Calculated properties

| Crystal | Symmetry | Functional | Result |
|---|---|---|---|
| Y2BeO4 | Pnma | r²SCAN | rms displacement at 298 K (O, a) 0.075 Å; rms displacement at 298 K (O, b) 0.081 Å; rms displacement at 298 K (O, c) 0.095 Å |
| La2MnTiO6 | P21/c | r2SCAN+U | rms displacement at 298 K (La, a) 0.076 Å; rms displacement at 298 K (La, b) 0.077 Å; rms displacement at 298 K (La, c) 0.076 Å; rms displacement at 298 K (Mn, a) 0.072 Å; rms displacement at 298 K (Mn, b) 0.073 Å; rms displacement at 298 K (Mn, c) 0.073 Å |
| orthorhombic Ba₃SrTe₄ | Cmmm | r2SCAN+rVV10 | rms displacement at 298 K (Ba, a) 0.111 Å; rms displacement at 298 K (Ba, b) 0.113 Å; rms displacement at 298 K (Ba, c) 0.109 Å; rms displacement at 298 K (Sr, a) 0.115 Å; rms displacement at 298 K (Sr, b) 0.117 Å; rms displacement at 298 K (Sr, c) 0.116 Å |
| insoluble anhydrite (calcium sulfate) | - | r²SCAN | rms displacement at 298 K (O, a) 0.114 Å; rms displacement at 298 K (O, b) 0.096 Å; rms displacement at 298 K (O, c) 0.112 Å |
| monoclinic BaFe₂(SeO₃)₄ | P2/c | r2SCAN+U | rms displacement at 298 K (Ba, a) 0.101 Å; rms displacement at 298 K (Ba, b) 0.123 Å; rms displacement at 298 K (Ba, c) 0.111 Å; rms displacement at 298 K (Fe, a) 0.099 Å; rms displacement at 298 K (Fe, b) 0.079 Å; rms displacement at 298 K (Fe, c) 0.098 Å |